LaTiO2S (P4/mmm) by SevenNet-0 (machine-learned potential) -> volume of the conventional unit cell 76.29 Å³, number of formula units Z 1
NaCl-type CdSe by PBE+D3 -> volume of the conventional unit cell (Z = 4) 182.0 Å³
trigonal AsBaO<sub>6</sub>Rh (No. 149) by r2SCAN -> volume of the conventional unit cell 128.5 Å³, number of atoms in the cell 9
hexagonal Be (No. 194) by r²SCAN+D3(BJ) -> volume of the conventional unit cell (2 atoms) 15.40 Å³
Cs2Ge2Cl3Br3 (Cm) by LDA -> volume of the conventional unit cell 591.2 Å³, number of formula units Z 2
monoclinic LaLiO<sub>2</sub> (No. 14) by r2SCAN -> volume of the conventional unit cell (16 atoms) 209.4 Å³, volume per atom 13.09 Å³
NiCo4Pd (P2/m) by PET-OMat-S (machine-learned potential) -> volume of the conventional unit cell (Z = 1) 70.09 Å³
AgScV2O6 (P4/mmm) by PBEsol -> volume of the conventional unit cell (Z = 1) 103.7 Å³
Sn3Ge3P8 (R-3m) by PBE -> volume of the conventional unit cell (hexagonal axes) 932.2 Å³, number of formula units Z 3
Fr2RbBiH3F3 (Fmm2) by N12 -> volume of the conventional unit cell (Z = 4) 963.5 Å³
monoclinic MgO<sub>6</sub>V<sub>2</sub> (No. 12) by r2SCAN -> volume of the conventional unit cell (18 atoms) 233.4 Å³, volume per atom 12.97 Å³
rhombohedral C<sub>19</sub>H<sub>9</sub>F<sub>6</sub>O<sub>3</sub>P (No. 167) by r²SCAN+rVV10 -> volume of the conventional unit cell (hexagonal axes) 2314 Å³, number of formula units Z 6
Ga4TeSe3 (P2/m) by r²SCAN+D3(BJ) -> volume of the conventional unit cell 416.3 Å³, number of formula units Z 2
orthorhombic AsP<sub>2</sub>Pd<sub>3</sub>Sr<sub>2</sub> (No. 71) by r2SCAN -> volume of the conventional unit cell (32 atoms) 632.3 Å³
monoclinic CAsF5N2OSe2 (P2_1/c, no. 14) by HSE06+D3 -> volume of the conventional unit cell 746.2 Å³, number of atoms in the cell 48
monoclinic KNbO<sub>3</sub> (No. 12) by WC -> volume of the conventional unit cell (Z = 4) 314.1 Å³
cubic MgS<sub>2</sub> (No. 205) by LDA -> volume of the conventional unit cell 219.9 Å³, number of formula units Z 4
monoclinic HfO<sub>4</sub>Si (No. 13) by PBEsol -> volume of the conventional unit cell 132.8 Å³, number of atoms in the cell 12
monoclinic BiMo<sub>2</sub>O<sub>7</sub> (No. 11) by r²SCAN+rVV10 -> volume of the conventional unit cell (20 atoms) 270.8 Å³, volume per atom 13.54 Å³
tetragonal La<sub>4</sub>ScZn (No. 123) by r2SCAN -> volume of the conventional unit cell 192.3 Å³, number of formula units Z 1
gamma-CMo by r2SCAN -> volume of the conventional unit cell (Z = 1) 20.65 Å³
trigonal Al<sub>3</sub>NP<sub>2</sub> (No. 156) by revPBE -> volume of the conventional unit cell 105.0 Å³, number of atoms in the cell 6
GeBi2Te4 (R3m) by rev-vdW-DF2 -> volume of the conventional unit cell (hexagonal axes) 684.0 Å³, number of formula units Z 3
monoclinic C<sub>3</sub>GaTi<sub>6</sub> (No. 11) by r2SCAN -> volume of the conventional unit cell 262.8 Å³, number of atoms in the cell 20
rhombohedral Cr<sub>2</sub>Fe<sub>3</sub>Ge<sub>2</sub> (No. 160) by PBE -> volume of the conventional unit cell (hexagonal axes, 21 atoms) 261.4 Å³
Cu2Al2SeSTe2 (C2) by LDA -> volume of the conventional unit cell 358.5 Å³, number of formula units Z 2, volume per atom 22.40 Å³
rhombohedral B<sub>2</sub>O<sub>6</sub>SnZr (No. 148) by r²SCANh -> volume of the conventional unit cell (hexagonal axes, 30 atoms) 362.7 Å³, volume per atom 12.09 Å³
cubic IrPS (No. 198) by r²SCAN+rVV10 -> volume of the conventional unit cell (Z = 4) 180.7 Å³
Rb4CdP2 (R-3m) by SevenNet-0 (machine-learned potential) -> volume of the conventional unit cell (hexagonal axes) 889.1 Å³, number of formula units Z 3
monoclinic Na<sub>2</sub>O<sub>13</sub>Ti<sub>6</sub> (No. 12) by HSE06 -> volume of the conventional unit cell (Z = 2) 508.6 Å³
orthorhombic O<sub>8</sub>TiVW<sub>2</sub> (No. 47) by PBE (remark: doubtful) -> volume of the conventional unit cell 130.4 Å³, number of formula units Z 1
thenardite-type Ag<sub>2</sub>O<sub>4</sub>S by MS2 -> volume of the conventional unit cell (56 atoms) 766.1 Å³, volume per atom 13.68 Å³